With DFT (r2SCAN), we obtain for As4 Co6 Mn1 [P-6m2] a plasma frequency of 2.81 eV, a square root of the mean-square Fermi velocity of 3.01 ×10⁵ m/s, a λ × ρ<sub>0</sub> of 23.0 ×10⁻¹⁶ Ω m², a lowest plasma frequency ω<sub>p</sub> of 2.79 eV, a max. plasma freq. of 2.85 eV and a resistivity × MFP along the best axis of 20.6 ×10⁻¹⁶ Ω m².
With hybrid DFT (HSE06), we obtain for Pb7STe6 [R-3m] a calculated VBM–CBM gap of 1.06 eV.
Calculations on NiCo2O6 [Cmce] with r2SCAN+U+rVV10 yield a pressure derivative of the band gap of -54.8 meV/GPa, a calculated hydrostatic deformation potential of the gap (dE_g/dlnV) of 2.43 eV, a calculated rate of change of the minimum vertical gap with the natural logarithm of volume of 2.03 eV, a logarithmic derivative of the magnetic moment with respect to volume of 0.25 and a bulk modulus of 44.3 GPa.
With r2SCAN + SOC, we obtain for Al1 Fe1 Ni1 Ru1 [F-43m] an orbital moment of Fe for a-axis magnetisation of 0.047 Bohr magnetons, an orbital moment of Ni for a-axis magnetisation of 0.034 Bohr magnetons and an orbital moment of Ru for a-axis magnetisation of 0.010 Bohr magnetons.
When BN (cubic (zincblende), F-43m) at ambient pressure is measured, the refractive index is 2.117 (at 589 nm, 300 K). When BN (hexagonal, P63/mmc) at ambient pressure is measured, the exciton binding energy is 130 meV. With HSE06+BSE, we obtain for r-boron nitride [R3m] (at 1.5 GPa) a binding energy of the lowest zero-momentum exciton of 0.793 eV, an energy of the first bright exciton of 5.240 eV and a n(589 nm) with excitonic effects of 2.229.
Calculations on Ge3 S4 Sr1 [Pm] (calculated at 300 K) with DFT (r2SCAN) yield a median free path of the heat carriers of 8.8 nm, a median speed of heat-carrying phonons of 1.9 km/s and a median relaxation time τ of the heat carriers of 4.9 ps.
Calculations on AgCrO3F [C2/m] with DFT (r2SCAN) yield a Pugh's ratio B/G of 3.00, a P-wave velocity V<sub>P</sub> of 2.07 km/s, a v<sub>t</sub> of 0.99 km/s, an average elastic wave velocity v<sub>m</sub> of 1.12 km/s, a Debye temperature (Θ<sub>D</sub>) of 136 K and a minimum lattice thermal conductivity κ<sub>min</sub> of 0.38 W/m-K.
With DFT (r2SCAN), we obtain for Ba1 Ge3 O4 [P-62c] (with the lattice vectors of BaSn<sub>3</sub>O<sub>4</sub>) a harmonic average of the effective mass of holes over crystal directions of 1.096 m0, a shear modulus (VRH average) of 15.52 GPa, a Young's modulus (Voigt–Reuss–Hill average) of 35.10 GPa, an elastic stiffness coefficient c<sub>11</sub> of 18.53 GPa and an elastic stiffness coefficient c<sub>12</sub> of 10.30 GPa.
Calculations on Cu1 Ga2 S2 Sb1 [I-4m2] with r2SCANh yield a calculated VBM–CBM gap of 0.27 eV.
Calculations on Ag1 Nb1 S4 Si1 [Pmma] with r2SCAN+rVV10 yield an average volume per atom of 19.4 Å^3/atom.
Calculations on Ag1 Ca2 Si3 [Fmmm] with r2SCAN + SOC (remark: The undoped crystal's own electrons and holes change the coefficient by 10 μV/K or more up to 10²¹ per cm³ at 300 K, up to 10²¹ at 600 K and up to 10²¹ at 900 K, and the second set's often at heavier doping and lower temperature too. Those values, of which some even have their sign reversed, hang on the overlap, and on giving electrons and holes the same relaxation time. r2SCAN can close a real gap. HSE06 gives these bands no gap) yield a ratio of c-axis electrical conductivity to relaxation time at 300 K without doping of 63 ×10¹⁸ per Ω m s, a ratio of c-axis electrical conductivity to relaxation time at 600 K without doping of 63 ×10¹⁸ per Ω m s and a ratio of c-axis electrical conductivity to relaxation time at 900 K without doping of 66 ×10¹⁸ per Ω m s.
With DFT (r2SCAN), we obtain for Co1 Fe2 Sn3 [Cmmm] a density of states within about 0.2 eV of the Fermi energy of 0.597 states/eV per atom, a spin polarisation of the electronic states near the Fermi level of -32.29 % and a highest spin magnetic moment among all atomic sites of 2.707 Bohr magnetons.
With r2SCAN+rVV10 with HSE06 band edges, we obtain for KAs(001) covered by WSi<sub>2</sub>(001) (remark: this method failed a lab check: a barrier's change between two metals on one substrate) an n-type Schottky barrier height of 1.17 eV and a p-type Schottky barrier height of 0.18 eV.
Calculations on Al3 As1 In1 P3 [Pmm2] with DFT (LDA) yield an E<sub>form</sub> of -0.47 eV per atom.
With Boltzmann equation in PET-MAD, on a structure that the potential relaxed and DFT didn't, we obtain for Ba6 Hf1 O8 [Fm-3m] (temperature: 300) a coherence fraction κ<sub>C</sub>/κ<sub>L</sub> at 300 K (MLIP, BTE) of 26.32 %, a MLIP-BTE ratio of four-phonon to total scattering for heat-conducting modes at T = 300 K of 8.5 %, a phonon mean free path at 50% cumulative lattice thermal conductivity at 300 K (BTE, machine-learning potential) of 3.5 nm, a κ<sub>lat</sub> (a axis, 300 K, MLIP-BTE) of 1.63 W/m-K, a lattice thermal conductivity κ<sub>b</sub> at 300 K from BTE calculations with an ML potential of 1.63 W/m-K and a lattice contribution to the c-axis thermal conductivity at 300 K from Boltzmann transport theory with a machine learning potential (MLP) of 1.63 W/m-K.
With DFT (r2SCAN), we obtain for Ge1 N4 Sr4 [P2<sub>1</sub>/c] (calculated at 600 K) a lattice thermal conductivity of 1.2 W/m-K, a κ<sub>L</sub> (isotopically pure) of 1.2 W/m-K, a κ<sub>L</sub> at 100 nm grain size of 1.1 W/m-K, a thermal diffusivity of the lattice of 0.55 mm²/s, a constant-volume heat capacity of 2.16 MJ/(m³ K) and a mode-heat-capacity-weighted average anharmonic linewidth as a percentage of frequency of 6.1.
With r2SCAN+rVV10, we obtain for AgCd2AlTe4 [I-4] a shear modulus μ of 15 GPa and an elastic modulus (E) of 40 GPa.
With r2SCAN with HSE06 band edges, we obtain for F incorporated on the O sublattice in O8 Sr6 Ti1 [Fm-3m] (Wyckoff 24e, x = 0.2, y = 0, z = 0) (remark: further charges may be stable; Its formation energy is below zero at every Fermi level, so either the crystal takes up this defect in bulk, or a competing phase that would limit it isn't listed) a N<sub>unpaired</sub> (q = +1) of 0.00 and a N<sub>unpaired</sub> (q = 0) of 1.
With DD-r2SCANH, we obtain for Ge2 N8 Si3 Zr1 [Cc] a calculated largest eigenvalue gap in the neighborhood of the Fermi level of 5.212 eV and a calculated highest occupied to lowest unoccupied eigenvalue gap of 5.212 eV.
With r2SCAN+U, we obtain for Cl6 K2 Na1 U1 [P2<sub>1</sub>/c] a Cl 3p-band center vs. VBM (occupied states) of -4.07 eV.
Calculations on Y3AgZn2 [P4/mmm] with DFT (r2SCAN) yield an average volume per atom of 23.0 Å^3/atom.
With DFT (r2SCAN), we obtain for Mg2HgF6 [P-31m] an energy above the hull (EAH) of 35 meV per atom, a cohesive energy (E<sub>coh</sub>) of 4.08 eV per atom, a density of 5.28 g cm⁻³ and an E<sub>form</sub> (SOC) of -3.052 eV per atom.
Calculations on C<sub>2</sub>H<sub>4</sub>Sb<sub>4</sub> [P2<sub>1</sub>/c] with r2SCAN+D3(BJ) yield a shortest C nearest-neighbour distance of 2.139 Å and a maximum distance from C to its first-shell neighbors of 2.288 Å.
Calculations on Ba1 Cs3 F9 Mg2 [P-3m1] with DFT (r2SCAN) yield an average volume per atom of 17.4 Å^3/atom.